{"formula": "orthorhombic CaTiO3", "sg": "Pnma", "xc": "MACE-MPA-0 (machine-learned potential)", "unit cell volume (Z = 4) [Å³]": 229.1}
{"formula": "rock-salt LaTe", "sg": "Fm-3m", "xc": "DFT (PBE)", "unit cell volume [Å³]": 275.2, "number of atoms in the cell": 8}
{"formula": "CuBiH₄", "sg": "Cmmm", "xc": "SevenNet-l3i5 (machine-learned potential)", "remark": "doubtful: it relaxed to a cell whose proportions differ from the given one's by over 8%", "unit cell volume [Å³]": 127.2, "number of formula units Z": 2, "volume per atom [Å³]": 10.60}
{"formula": "Ba3La2Ti2Nb2O15", "sg": "P-3m1", "xc": "r2SCAN meta-GGA", "unit cell volume (24 atoms) [Å³]": 322.1, "volume per atom [Å³]": 13.42}
{"formula": "C2SF6", "sg": "P-1", "xc": "r²SCAN+rVV10", "unit cell volume [Å³]": 234.0, "number of atoms in the cell": 18, "volume per atom [Å³]": 13.00}
{"formula": "CuGeBi", "sg": "P3m1", "xc": "PET-OMat-S (machine-learned potential)", "unit cell volume [Å³]": 65.40, "number of atoms in the cell": 3}
{"formula": "AlGa₃Se₆", "sg": "P1", "xc": "HSE06 hybrid DFT", "unit cell volume [Å³]": 256.1, "number of formula units Z": 1}
{"formula": "PmAu5", "sg": "F-43m", "xc": "r2SCAN meta-GGA", "unit cell volume [Å³]": 475.7, "number of formula units Z": 4}
{"formula": "Mg₃TiRh₄", "sg": "R3̄m", "xc": "rMS-RPBEl", "unit cell volume (hexagonal axes) [Å³]": 356.2, "number of atoms in the cell": 24}
{"formula": "Mn2FePd9", "sg": "P-3m1", "xc": "PET-OMat-S (machine-learned potential)", "unit cell volume [Å³]": 179.2, "number of atoms in the cell": 12}
{"formula": "Y₃RhP", "sg": "Cmcm", "xc": "r2SCAN meta-GGA", "unit cell volume [Å³]": 498.8, "number of formula units Z": 4}
{"formula": "Ce₂PdSi₃", "sg": "P6/mmm", "xc": "r2SCAN meta-GGA", "unit cell volume [Å³]": 252.4, "number of formula units Z": 2, "volume per atom [Å³]": 21.03}
{"formula": "TaMo₂C₂", "sg": "P6₃/mmc", "xc": "r2SCAN meta-GGA", "unit cell volume [Å³]": 120.8, "number of atoms in the cell": 10, "volume per atom [Å³]": 12.08}
{"formula": "FeRhPt2", "sg": "I4/mmm", "xc": "r2SCAN meta-GGA", "unit cell volume [Å³]": 114.9, "number of formula units Z": 2}
{"formula": "RhB", "sg": "P63/mmc", "xc": "r2SCAN meta-GGA", "unit cell volume (Z = 2) [Å³]": 40.44, "volume per atom [Å³]": 10.11}
{"formula": "alpha-cristobalite-like carbon dioxide", "xc": "r2SCAN meta-GGA", "unit cell volume (Z = 4) [Å³]": 90.25, "volume per atom [Å³]": 7.521}
{"formula": "V2O5", "sg": "C2", "xc": "HSE06 hybrid DFT", "unit cell volume [Å³]": 495.6, "number of formula units Z": 4}
{"formula": "NaCaClBr₂", "sg": "Cmcm", "xc": "PET-OMat-S (machine-learned potential)", "unit cell volume (Z = 4) [Å³]": 578.4, "volume per atom [Å³]": 28.92}
{"formula": "MgZn₂WAs₄", "sg": "I4̄2m", "xc": "vdW-DF2", "unit cell volume (16 atoms) [Å³]": 424.5}
{"formula": "AuSn₂Sb₂", "sg": "C2/c", "xc": "PET-OMat-S (machine-learned potential)", "unit cell volume (Z = 4) [Å³]": 525.1}
{"formula": "Ti₃Mo₃Ge₂Si", "sg": "P6̄2m", "xc": "PET-MAD-S 1.6 (machine-learned potential)", "unit cell volume [Å³]": 139.0, "number of atoms in the cell": 9}
{"formula": "Sr₂LaInO", "sg": "P4/mmm", "xc": "r²SCAN+rVV10", "unit cell volume [Å³]": 134.8, "number of atoms in the cell": 5}
{"formula": "WMoS₂Te₂", "sg": "Cm", "xc": "rev-vdW-DF2", "unit cell volume [Å³]": 266.3, "number of formula units Z": 2}
{"formula": "CsRb₃H₄Po₄", "sg": "Imm2", "xc": "DFT (PBEsol)", "unit cell volume [Å³]": 800.6, "number of formula units Z": 2}